- B2 WMo (space group Pm-3m), (100) surface, ending in half a plane of Mo over W: DFT-r2SCAN shift of the outer Mo atoms toward the vacuum, relative to the slab midplane -0.25 Å
- LaGaTeO6 (space group P-31c), (10-10) slab, outermost layer Ga (out of GaTe), subsurface a half layer of O, a half layer of O, Te (out of GaTe) and La2O4: DFT-r2SCAN shift of the outer Ga atoms toward the vacuum, relative to the slab midplane -0.38 Å
- C4H6HgN8 (space group I41/a), (001) surface, ending in half a plane of Hg over N, 2 N (out of N2H), CN, H (out of N2H), H, H, C, half a plane of Hg and N: r2SCAN+rVV10 shift of the outer Hg atoms toward the vacuum, relative to the slab midplane -1.33 Å
- SrAu2Si2 (space group I4/mmm), (103) slab, outermost layer Au, subsurface Si: DFT-r2SCAN shift of the outer Au atoms toward the vacuum, relative to the slab midplane -0.32 Å
- Bi2FeSbO8 (space group Cmmm), (001) slab, outermost layer a half layer of FeO2, subsurface Bi: DFT-r2SCAN shift of the outer Fe atoms toward the vacuum, relative to the slab midplane -0.58 Å, shift of the outer O atoms toward the vacuum, relative to the slab midplane 0.03 Å